DFT results

Q: What does r²SCAN+rVV10 give for Na3Tl3SnI8 in R-3m, rhombohedral?
A: The mean Bader charge on sodium atoms is 0.87 e, the mean Bader charge on thallium atoms is 0.60 e, the mean Bader charge on tin atoms is 0.98 e and the mean Bader charge on iodine atoms is -0.67 e.

Q: What does r2SCAN give for a V_O center in a-Ti33.33O66.67 (site-averaged) (remark: the same calculation in HSE06 failed its lab check; a learned potential made the glass)?
A: The transition level (2+/0) above Ev is 2.85 eV.

Task: estimate the HSE06 result for NaAgGa2O4 in Pc, monoclinic.
Answer: calculated smallest valence-to-conduction band separation at the same k-point 2.96 eV, mass per unit volume 5.13 g/cm3 and E_compound − E_competing phases 19 meV/atom

Q: What does r²SCAN+SOC give for CoNiZn2 in I4/mmm, tetragonal?
A: The m_orb(Co) for M ∥ c is 0.057 μB, the m_orb(Ni) for M ∥ c is 0.003 μB, the orbital moment per Co atom (M ∥ a) is 0.070 μB and the orbital moment per Ni atom (M ∥ a) is 0.007 μB.

Task: estimate the r2SCAN result for HfZrC in C2/m.
Answer: Fermi-level DOS projected onto Hf 5d orbitals (per eV per Hf atom) 0.72, Fermi-level DOS projected onto Zr 4d orbitals (per eV per Zr atom) 0.79 and Fermi-level DOS projected onto C 2p orbitals (per eV per C atom) 0.076

Task: estimate the r²SCAN+rVV10 with HSE06 band edges result for GaP (100) [F-43m] on a LaScO3 (100) [Pnma] substrate.
Answer: hole barrier from the film into the substrate 3.03 eV and electron barrier from the substrate into the film -0.59 eV

Q: What does r2SCAN give for NbVFe in Imma?
A: The unscreened Drude plasma energy is 3.78 eV, the minimum principal-axis bare plasma energy ħω_p,min is 3.67 eV, the lowest-energy plasmon is 9.93 eV, the solar absorptance αs (opaque) is 39 %, the visible light transmittance of a 10 nm film is 12 % and the bandwidth of hyperbolic dispersion is 0.00 eV.

Task: estimate the r²SCAN+U result for LiNiFeF6 in P42nm.
Answer: valence-band hole effective mass within the ab plane 26 m_0 and effective mass of holes in the c direction 30 m_0

Q: What does r2SCAN give for BaHf(PO4)2 in P-3?
A: The average on-site force constant of Ba is 61 N/m, the average on-site force constant of Hf is 424 N/m, the average on-site force constant of P is 1031 N/m and the average on-site force constant of O is 346 N/m.

Q: What does PBEsol give for the (100) potassium dimolybdate surface in P-1, triclinic?
A: The surface formation energy is 0.28 J m⁻².

Task: estimate the PBEsol result for Sr2PdZn in R3m, rhombohedral.
Answer: electronic DOS in a window of about ±0.2 eV centered on the Fermi energy 0.611 states/eV per atom and average vF 4.898 10⁵ m/s

Q: What does r2SCAN give for La2CoInGa in P4/mmm, tetragonal (remark: metallic, and in good metals electrons carry most of the heat)?
A: The bulk-to-shear modulus ratio is 2.35, the P-wave velocity VP is 3.75 km/s, the transverse wave speed cT is 1.96 km/s, the average elastic wave velocity vm is 2.19 km/s, the ΘD is 221 K and the lower limit of lattice thermal conductivity is 0.49 W/m-K.

Task: estimate the r2SCAN result for Ca2NI in P63/mmc, hexagonal.
Answer: valence-band hole effective mass within the ab plane 4.6 m_0 and effective mass of holes in the c direction 2.5 m_0

Q: What does r²SCAN+rVV10 give for ordered Sr0.5Ca2.5Sb2 in C2/m, monoclinic?
A: The shear modulus is 15.2 GPa, the Young's modulus E is 39.2 GPa, the Poisson's coefficient ν is 0.29, the mass per unit volume is 3.74 g/cm3, the inverse volume compressibility is 26.0 GPa and the universal elastic anisotropy index is 4.1.

Q: What does HSE06 give for a (110) surface slab of GdHg (≈13 Å thick, Gd → La substitution at the outermost Gd sites)?
A: The electronic DOS in a window of about ±0.2 eV centered on the Fermi energy is 0.714 states/eV per atom, the spin polarisation near the Fermi level is 5.99 % and the maximum atom-resolved spin moment is 7.438 μB.

Task: estimate the r²SCAN+U result for NiMn7(PO4)12 in P1, triclinic.
Answer: magnetic moment on the nickel atom 1.03 μB